{"formula": "K3Ho(PO4)2", "sg": "P2_1/m", "case": "absolute temperature 600 K", "xc": "DFT (r2SCAN)", "size of cubic forces relative to harmonic forces in per cent for classical thermal motion": 20}
{"formula": "GeAsP", "sg": "P2_1", "case": "absolute temperature 600 K", "xc": "r2SCAN+rVV10", "size of cubic forces relative to harmonic forces in per cent for classical thermal motion": 21, "four-phonon share of heat-carrying phonon scattering in per cent": 11, "tunnelling contribution as a percentage of thermal conductivity": 0.00}